- PdAl4Si [I41/amd]: r²SCAN DOS at the Fermi level 0.26 per eV per atom
- LiCrCl4 [Imma, No. 74]: r²SCAN+SOC magnetocrystalline anisotropy energy per unit volume 0.0027 MJ/m³, MCA energy 0.0022 meV per magnetic atom
- W4S3Se5 [P3m1]: M08-SO computed VBM–CBM gap 2.9 eV
- Y0.5La0.5OF [P4/nmm], random alloy: HSE06 computed Eg^SOC 6.27 eV
- VP2O6 [C2/c, No. 15]: r²SCAN+U and HSE06 clamped-ion dielectric permittivity ε(∞) 2.78, ε_ion 2.64, n 1.67, birefringence Δn 0.024, electronic zero-frequency reflectivity R(0) 0.063, αe 9.35 Å³ per formula unit
- Y5HfN6 [C2/m, No. 12]: r²SCAN real part of the dielectric constant at a wavelength of 633 nm 3.6, imaginary part of the dielectric constant at a wavelength of 633 nm 0.31
- La2NiIn10 [I4/mmm]: r²SCAN mean net atomic charge of La from Bader analysis 1.44 e, mean net atomic charge of Ni from Bader analysis -0.51 e, mean net atomic charge of In from Bader analysis -0.24 e
- (S6)(As4O6) [R-3m, No. 166]: G0W0 with the Bethe-Salpeter equation (from r²SCAN) (remark: estimated for the indirect exciton, with the direct one at 3.01 eV) computed optical bandgap at the G0W0/BSE level 2.92 eV